When neutral V_O in trigonal Sr3Ga3Ge2SbO14 (P321) (2d position, fractional coordinates 1/3, 2/3, 0.81, oxygen-rich environment) is calculated with r2SCAN, the formation energy is 3.50 eV.

We ran r2SCAN+U+rVV10 shifted to the HSE06 gap on Fe(OH)Br (C2/m) and found that its long-wavelength refractive index is 1.92, its electronic part of the relative permittivity (εel) is 3.70, its n(589 nm) is 1.97, its long-wavelength Δn is 0.030, its refractive-index anisotropy at 589 nm is 0.036 and its Abbe value is 29.